Simulation summary

DFT-r2SCAN run on tetragonal Ta2Nb3In (P4/mmm) finished: E_hull = 29 meV/atom, cohesive energy per atom = 6.30 eV/atom, electronic DOS g(EF) = 0.77 per eV per atom, γ_band = 10.92 mJ/(mol K²), ρ_calc = 11.27 g/cm^3, SOC-corrected formation energy = -0.035 eV/atom